[r²SCAN] InPdRhLa (space group P-6m2): plasma frequency = 3.88 eV, rms Fermi velocity = 4.94 ×10⁵ m/s, resistivity times mean free path = 16.7 ×10⁻¹⁶ Ω m², lowest plasma frequency = 2.93 eV, highest plasma frequency = 4.27 eV, resistivity times mean free path along best axis = 14.2 ×10⁻¹⁶ Ω m²
[DD-RSH-CAM] tetragonal GaAgS2, Ag_{Ga} (remark: further charges may be stable): emission width at 300 K (hole capture at charge -2) = 0.24 eV
[r²SCAN] Ba2GeP2 (space group P21/c), Al_{Ge}, 1 in 8: net spin moment of the cell = 1 μB, largest spin moment on one atom = 0.086 μB
[HSE06+BSE] Be3MgO4 (space group Cm): binding energy of the lowest direct exciton = 0.660 eV, energy of the lowest bright exciton = 6.836 eV, refractive index at 589 nm with excitons = 1.777